Compound & Space group & System & Method & Result \\
\hline
monoclinic ZrO2 & P21/c & Ge on Zr's site next to N on O's site & PBE0 & pairing energy ((Ge$_{\mathrm{Zr}}$-N$_{\mathrm{O}}$)$^{4+}$ from Ge$_{\mathrm{Zr}}^{0}$ + N$_{\mathrm{O}}^{4+}$, energy released on pairing) 1.67 eV; pairing energy ((Ge$_{\mathrm{Zr}}$-N$_{\mathrm{O}}$)$^{+}$ from Ge$_{\mathrm{Zr}}^{0}$ + N$_{\mathrm{O}}^{+}$, energy released on pairing) 1.30 eV; pairing energy ((Ge$_{\mathrm{Zr}}$-N$_{\mathrm{O}}$)$^{-}$ from Ge$_{\mathrm{Zr}}^{0}$ + N$_{\mathrm{O}}^{-}$, energy released on pairing) 0.42 eV; pairing energy ((Ge$_{\mathrm{Zr}}$-N$_{\mathrm{O}}$)$^{3-}$ from Ge$_{\mathrm{Zr}}^{2-}$ + N$_{\mathrm{O}}^{-}$, energy released on pairing) -0.60 eV \\
HfO$_{2}$ & Pca2$_{1}$, No. 29 & vacancy–F complex (V$_{\mathrm{O}}$–F$_{\mathrm{O}}$) & PBE0 & pairing energy ((F$_{\mathrm{O}}$-V$_{\mathrm{O}}$)$^{3+}$ from F$_{\mathrm{O}}^{+}$ + V$_{\mathrm{O}}^{2+}$, energy released on pairing) -0.27 eV; pairing energy ((F$_{\mathrm{O}}$-V$_{\mathrm{O}}$)$^{2+}$ from F$_{\mathrm{O}}^{+}$ + V$_{\mathrm{O}}^{+}$, energy released on pairing) -0.16 eV; pairing energy ((F$_{\mathrm{O}}$-V$_{\mathrm{O}}$)$^{+}$ from F$_{\mathrm{O}}^{+}$ + V$_{\mathrm{O}}^{0}$, energy released on pairing) -0.01 eV; pairing energy ((F$_{\mathrm{O}}$-V$_{\mathrm{O}}$)$^{0}$ from F$_{\mathrm{O}}^{+}$ + V$_{\mathrm{O}}^{-}$, energy released on pairing) 0.24 eV; pairing energy ((F$_{\mathrm{O}}$-V$_{\mathrm{O}}$)$^{-}$ from F$_{\mathrm{O}}^{+}$ + V$_{\mathrm{O}}^{2-}$, energy released on pairing) 0.47 eV; pairing energy ((F$_{\mathrm{O}}$-V$_{\mathrm{O}}$)$^{3-}$ from F$_{\mathrm{O}}^{-}$ + V$_{\mathrm{O}}^{2-}$, energy released on pairing) 0.86 eV \\